According to r²SCAN+rVV10, a Pr2O2S(0001)/SrGa2Te4(010) stack has an interfacial work of separation of 0.431 J m-2, a shortest interatomic distance across the interface of 2.39 angstrom and an interface dipole (ID) of -0.00885 eV. According to HSE06 + spin-orbit coupling, ZrCuSiP (P4/nmm) has an intrinsic thermopower at 600 K of -11 μV/K and an intrinsic thermopower at 900 K of -15 μV/K. At the DFT-r2SCAN level, La2Zr3Ge4 (P21/c) shows a volume of 22.6 Å^3/atom. At the DFT-r2SCAN level, NdRh3B2 (P6/mmm) (remark: metallic, and in good metals electrons carry most of the heat) shows a Pugh ratio (K/G) of 2.21, a compressional wave velocity of 5.96 km/s, a S-wave velocity V_S of 3.17 km/s, an average speed of sound of 3.54 km/s, a T_D of 443 K and a κ_min of 1.2 W/(m K). According to optB88-vdW, HfTiB4 (Pmmm) has a near-Fermi-level density of states (DOS, window half-width ≈ 0.2 eV) of 0.124 states/eV per atom. According to DFT-r2SCAN, LaCu8Zn4 (I4/mmm) has a volume-normalized absorption cross section of a small nanosphere in water (400–700 nm) of 21 μm²/μm³ and a volume-normalized absorption cross section of a small nanosphere in water (700–1350 nm) of 2.8 μm²/μm³. At the DFT-r2SCAN level, Ca2Pt2Zn3Ga (Cm) shows a Pt 5d electron count per atom (filled states) of 9.4, an E_F-referenced center of mass of the occupied Pt 5d partial DOS of -3.46 eV, a Zn 3d electron count per atom (filled states) of 10, an E_F-referenced center of mass of the occupied Zn 3d partial DOS of -7.31 eV, a Ga 4s electron count per atom (filled states) of 1.5 and an E_F-referenced center of mass of the occupied Ga 4s partial DOS of -6.38 eV. At the r²SCAN + spin-orbit coupling level, Rb3AgHg2Cl8 (P-3m1) shows a hole-band spin splitting of 0.00 meV, an α (VB spin splitting) of 0.00 eV Å, a conduction band spin-splitting energy of 0.00 meV and a linear spin-splitting coefficient of the conduction band of 0.00 eV Å. According to DFT-r2SCAN, tin-119 Mössbauer spectra of Sc12Co5Sn (Immm) has a δ_IS (Sn, rel. to CaSnO3 or SnO2) of 1.64 mm/s, a quadrupole splitting ΔE_Q of Sn of -0.41 mm/s, an electric field gradient V_zz at Sn of 4.41 ×10²¹ V/m² and a Sn quadrupolar asymmetry parameter η_Q of 0.93. According to r²SCAN shifted to the HSE06 gap, BiCuMo2O8 (P1) has a n (λ = 589 nm, E at 12° to c) of 2.59, a n(589 nm) at 13° from the a axis of 3.57 and a real part of the refractive index at 589 nm with the electric field 32° off the b axis of 3.80. At the r²SCAN+rVV10 level, Sr4AuBi2Sb2 (C2/m) shows a Sb 5s electron count per atom (filled states) of 1.8, an E_F-referenced center of mass of the occupied Sb 5s partial DOS of -9.37 eV, a Sb 5p electron count per atom (filled states) of 4.6 and an E_F-referenced center of mass of the occupied Sb 5p partial DOS of -2.22 eV. At the r²SCAN+rVV10 shifted to the HSE06 gap level, RbTlCuCl4 (P21/m) shows a n(589 nm) for E ⊥ bc of 1.92, an index of refraction along c at a wavelength of 589 nm of 2.24 and a refractive index along the b axis at 589 nm of 2.51. At the WC level, CsNaLaRuO6 (F-43m) shows a near-Fermi-level density of states (DOS, window half-width ≈ 0.4 eV) of 0.490 states/eV per atom. At the DFT-r2SCAN level, TiCoC (P-62m) shows a magnetization M of 0.00 μ_B/atom. At the PET-OMAD-S+D3(BJ) (machine-learned potential) level, Mg2H2O3 (P-3m1) (-2% uniaxial strain along [11-20]) shows a strain energy E_s of 2.110 meV per atom and a σ_uniaxial (tensile > 0) of -4.172 GPa. At the DFT-r2SCAN level, ScWN3 (P21/m) (evaluated at temperature T = 600 K) shows a phonon frequency at which cumulative κ_lat reaches 50% of the total of 72 cm^-1 and a phonon frequency at which cumulative κ_lat reaches 90% of the total of 307 cm^-1.